{"compound": "MgNi2Sn", "space_group": "Fm-3m", "system": "compare: unasked", "method": "RPBE", "E_g (RPBE) [eV]": 0.00}
{"compound": "La1 P2 Ru2", "space_group": "No. 139", "system": "compare: elements", "method": "RPBE", "E_g (RPBE) [eV]": 0.00, "measured": "band gap = 0 eV (a metal, no gap)"}